Computed values

Q: What does MACE-MPA-0 (machine-learned potential) give for ZnGa3 (P4/mmm) (remark: doubtful: it relaxed to a cell whose proportions differ from the given one's by over 8%)?
A: The volume of the conventional unit cell (Z = 1) is 71.86 Å³.

Task: estimate the r²SCAN result for PtAg7 (Fm-3m, No. 225).
Answer: volume of the conventional unit cell 540.5 Å³, number of formula units Z 4 and volume per atom 16.89 Å³

Q: What does PET-OMAD-S (machine-learned potential) give for Sc8C4S2TeSe (Imm2)?
A: The unit cell volume is 506.2 Å³ and the number of formula units Z is 2.

Q: What does MS1 give for molybdenum dinitride (P-6m2, No. 187)?
A: The volume of the conventional unit cell (Z = 1) is 28.53 Å³ and the volume per atom is 9.509 Å³.

Q: What does r²SCAN give for LaPdCu4 (Cmmm)?
A: The cell volume V (Z = 2) is 191.2 Å³.

Task: estimate the r2SCAN+rVV10 result for K2ScUTe4 (P2/m).
Answer: volume of the conventional unit cell 276.6 Å³ and number of formula units Z 1

Q: What does optB88-vdW give for CaSc2Zn6 (P6/mmm, No. 191)?
A: The volume of the conventional unit cell (Z = 1) is 163.6 Å³.

Task: estimate the GGA-PBEsol result for Li8ZrO6 (R-3, No. 148).
Answer: volume of the unit cell (hexagonal axes, 45 atoms) 397.8 Å³

Q: What does HSE give for Nb2Pt (P4/nmm, No. 129)?
A: The unit cell volume (6 atoms) is 102.2 Å³.

Task: estimate the PET-OMat-S (machine-learned potential) result for AsGa2AlN4 (P-4m2, No. 115).
Answer: cell volume V 99.71 Å³ and number of formula units Z 1

Q: What does GGA-PBE give for cubic perovskite CsHgF3 (Pm-3m, No. 221)?
A: The volume of the unit cell is 101.6 Å³ and the number of atoms in the cell is 5.

Task: estimate the r2SCAN+D3(BJ) result for C8H6I2N2 (Pca21).
Answer: unit cell volume (Z = 4) 947.8 Å³ and volume per atom 13.16 Å³

Task: estimate the r²SCAN result for platinum diarsenide (P-3m1, No. 164).
Answer: conventional cell volume 55.62 Å³ and number of atoms in the cell 3

Task: estimate the r²SCAN result for HoCo3B2 (P6/mmm, No. 191).
Answer: conventional cell volume 63.78 Å³, number of atoms in the cell 6 and volume per atom 10.63 Å³

Task: estimate the r2SCAN+rVV10 result for ZnRuF7 (C2221, No. 20).
Answer: unit cell volume (36 atoms) 439.9 Å³

Q: What does GGA-PBEsol give for RbYRuH6 (F-43m, No. 216)?
A: The cell volume V is 404.6 Å³ and the number of atoms in the cell is 36.

Q: What does GGA-PBEsol give for Ba2ZrPbO6 (P4/mmm, No. 123)?
A: The cell volume V (Z = 1) is 153.1 Å³.

Task: estimate the r2SCAN+D3(BJ) result for K3RbBeAs2 (R3m, No. 160).
Answer: cell volume (hexagonal axes, 21 atoms) 722.4 Å³ and volume per atom 34.40 Å³

Q: What does r²SCAN give for HfTaCo2 (Fm-3m, No. 225)?
A: The volume of the unit cell is 241.9 Å³, the number of atoms in the cell is 16 and the volume per atom is 15.12 Å³.

Q: What does PET-OMat-S (machine-learned potential) give for TiAg (Imma, No. 74)?
A: The unit-cell volume (Z = 8) is 277.8 Å³ and the volume per atom is 17.36 Å³.

Task: estimate the GGA-PBEsol result for ZnSnAsP (Cc).
Answer: unit cell volume (Z = 4) 377.5 Å³

Q: What does r²SCAN give for Ni3Pd7 (C2/m, No. 12)?
A: The unit cell volume (Z = 2) is 278.2 Å³.

Q: What does GGA-PBEsol give for alumina (P63/mmc, No. 194)?
A: The cell volume is 90.97 Å³ and the number of formula units Z is 2.

Q: What does r2SCAN+U give for SrLaNiRuO6 (Pc, No. 7)?
A: The volume of the unit cell is 243.6 Å³, the number of atoms in the cell is 20 and the volume per atom is 12.18 Å³.

Q: What does HSEsol give for YTa2O5N (Pc, No. 7)?
A: The unit-cell volume is 861.8 Å³ and the number of atoms in the cell is 72.

Q: What does r2SCAN+rVV10 give for Ag2HgSnTe2Se2 (C2)?
A: The unit cell volume (Z = 2) is 482.6 Å³ and the volume per atom is 30.16 Å³.

Q: What does MACE-MPA-0+D3(BJ) (machine-learned potential) give for YSc2AlN4 (I-4m2, No. 119)?
A: The unit cell volume is 183.0 Å³ and the number of formula units Z is 2.

Task: estimate the r²SCAN result for Zr6CoBi2 (P-62m, No. 189).
Answer: unit cell volume (Z = 1) 198.5 Å³

Q: What does r²SCAN give for Cu4CrTe4 (I-42m, No. 121)?
A: The conventional cell volume (Z = 2) is 421.0 Å³ and the volume per atom is 23.39 Å³.

Q: What does PW91 give for rock-salt magnesium oxide?
A: The unit cell volume is 78.30 Å³, the number of atoms in the cell is 8 and the volume per atom is 9.788 Å³.

Q: What does r²SCAN give for Ag2InAlO4 (Pbcn, No. 60)?
A: The conventional cell volume is 814.7 Å³ and the number of atoms in the cell is 64.

Task: estimate the r²SCAN result for BeGaB (F-43m, No. 216).
Answer: unit cell volume (12 atoms) 123.2 Å³